DFT results

Task: estimate the r2SCAN+U result for monoclinic Rb$_{2}$Mn(HPO$_{4}$)(H$_{2}$PO$_{4}$)F$_{2}$ (space group P2$_{1}$, no. 4).
Answer: Curie temperature 5.2 K, mean field temperature 12 K, Curie Weiss temperature 12 K and magnon bandwidth 3.2 meV

Task: estimate the r2SCAN+rVV10 and HSE06 result for tetragonal ZnMnAl$_{4}$Se$_{8}$ (space group P$\bar{4}$, no. 81).
Answer: elastic constant (C16) 1.4 GPa